{"compound": "AlGeO3", "space_group": "P-31m", "system": "gap: HSE06, wavelength: 171, thickness: 500", "method": "an independent-particle absorption spectrum (r²SCAN, shifted to HSE06's gap)", "calculated offset of the absorption edge above Eg [eV]": 0.03, "index of refraction n for 171 nm light": 2.23, "refractive-index anisotropy at 171 nm": 0.725}